r²SCAN run on Mg3CuAu4 [P4/mmm] finished: unit cell volume = 133.4 Å³, number of atoms in the cell = 8, volume per atom = 16.68 Å³
PET-MAD-S 1.6 (machine-learned potential) run on AlGa3P2Bi2 [C2] finished: volume of the conventional unit cell = 406.9 Å³, number of formula units Z = 2, volume per atom = 25.43 Å³
PBEsol run on 1T-PtTe2 finished: unit-cell volume = 72.83 Å³, number of formula units Z = 1
r²SCAN run on Cu2BeGeTe4 [I-4] finished: cell volume (16 atoms) = 410.2 Å³, volume per atom = 25.64 Å³
r²SCAN run on ZnAlF5·2H2O [Imma] finished: unit-cell volume = 481.0 Å³, number of formula units Z = 4
HSE06 run on Mg2Te3O8 [C2/c] finished: unit-cell volume = 767.0 Å³, number of atoms in the cell = 52
LDA run on GaBiS2 [P2/c] finished: conventional cell volume (Z = 2) = 174.5 Å³, volume per atom = 21.81 Å³
r²SCAN run on La3Ir3Ga2 [Cmcm] finished: volume of the conventional unit cell (Z = 4) = 713.0 Å³, volume per atom = 22.28 Å³
PBEsol run on TaNi2 [Fd-3m] finished: volume of the unit cell (Z = 8) = 299.5 Å³, volume per atom = 12.48 Å³
r²SCAN run on CrFe11Si4 [P4mm] finished: cell volume V = 178.9 Å³, number of atoms in the cell = 16
PBEsol run on Sm2Au2In [Cmmm] finished: cell volume V = 246.8 Å³, number of formula units Z = 2
PBE+D3 run on Hg3S2Se [C2] finished: unit-cell volume (12 atoms) = 298.0 Å³
PBEsol run on Pr2CuO4 [I4/mmm] finished: unit cell volume (14 atoms) = 179.0 Å³
r²SCAN run on Ca2Cu2SiGe [P-6m2] (remark: doubtful: it relaxed to a cell whose proportions differ from the given one's by over 8%) finished: unit cell volume = 123.0 Å³, number of formula units Z = 1
r²SCAN run on HfCoGe2 [P4/nmm] finished: volume of the unit cell = 126.2 Å³, number of atoms in the cell = 8
PBEsol run on AuScO2 [R-3m] finished: volume of the unit cell (hexagonal axes) = 162.5 Å³, number of formula units Z = 3
PET-OMAD-S (machine-learned potential) run on HfZrZn2Cu2Al2 [P-4m2] finished: unit-cell volume = 122.2 Å³, number of atoms in the cell = 8
SevenNet-l3i5 (machine-learned potential) run on LiHgBiF6 [P3] finished: unit-cell volume (Z = 1) = 115.8 Å³, volume per atom = 12.86 Å³
SevenNet-l3i5+D3(BJ) (machine-learned potential) run on LiCu2SbI6 [P4/m] finished: cell volume V (10 atoms) = 348.5 Å³
PBEsol run on CoNiCu [P3m1] finished: cell volume V (Z = 1) = 32.03 Å³, volume per atom = 10.68 Å³
r²SCAN+rVV10 run on Tl3SbO4 [P2/c] finished: unit-cell volume = 290.4 Å³, number of formula units Z = 2, volume per atom = 18.15 Å³
PBE run on Y2Ni17 [R-3m] finished: volume of the unit cell (hexagonal axes, Z = 3) = 719.9 Å³, volume per atom = 12.63 Å³
r²SCAN run on Pd2PtNiSi4 [Amm2] finished: unit-cell volume = 217.9 Å³, number of formula units Z = 2
LDA run on CaLaBiTe [R3m] finished: unit-cell volume (hexagonal axes) = 390.2 Å³, number of formula units Z = 3, volume per atom = 32.52 Å³